At the r²SCAN level, cubic Sr₃Ta₄O₁₂ (space group Im-3) shows an elastic constant C11 of 408 GPa, an elastic constant C12 of 85.4 GPa and an elastic constant C44 of 86.7 GPa.

According to r²SCAN+rVV10, triclinic C₆H₈AgIN₂ (space group P-1) has an elastic constant C45 of 0.7 GPa, an elastic constant C46 of 1.2 GPa and an elastic constant C56 of 1.0 GPa.

According to r²SCAN, tetragonal PrMn₂Si₂ (space group I4/mmm) has an elastic constant C11 of 185 GPa, an elastic constant C12 of 38.9 GPa, an elastic constant C13 of 51.4 GPa, an elastic constant C33 of 158 GPa, an elastic constant C44 of 76.5 GPa and an elastic constant C66 of 65.5 GPa.

According to r²SCAN, monoclinic SrRh₂Bi₂ (space group P2₁/m) has an elastic constant C46 of -8.4 GPa.